Computed values

| crystal | symmetry | functional | result |
|---|---|---|---|
| Nb4CoNi | P4/mcc | r2SCAN meta-GGA | product of resistivity and electron mean free path along the least favourable axis 13.0 ×10⁻¹⁶ Ω m² |
| Au(AsF$_{6}$)F | Imma | r2SCAN meta-GGA | V$_{zz}$ at the As nucleus -5.60 ×10²¹ V/m²; asymmetry parameter of the electric field gradient at As 0.11; magnitude of C$_{Q}$(As) 42.1 MHz; max. NQR freq. (As) 21.1 MHz |
| La$_{5}$Ir$_{2}$Au | I4/mcm | r2SCAN meta-GGA | average Bader volume of La 25.4 Å3; average Bader volume of Ir 29.9 Å3; average Bader volume of Au 38.4 Å3 |
| La$_{3}$Ga$_{4}$ | Immm | HSE06 hybrid DFT | near-Fermi-level density of states (DOS, window half-width ≈ 0.2 eV) 0.489 states/eV per atom |